Simulation summary

According to r2SCAN, ScCu2Rb2S4 (space group #12) has a 450 nm reflectance of 22 %, a 550 nm reflectance of 18 %, a 633 nm reflectance of 17 % and a 650 nm reflectance of 17 %.

According to rVV10, SiCl2F3I (space group #64) (at p = 0.5 GPa) has a directionally averaged hole effective mass (harmonic mean) of 1.251 m₀.